Calculated properties

Q: What does r²SCAN give for scandium sesquisulfide (Sc$_2$S$_3$) (#15) (at T = 600 K)?
A: The frequency below which heat is carried (50%) is 62 cm-1 and the frequency below which heat is carried (90%) is 175 cm-1.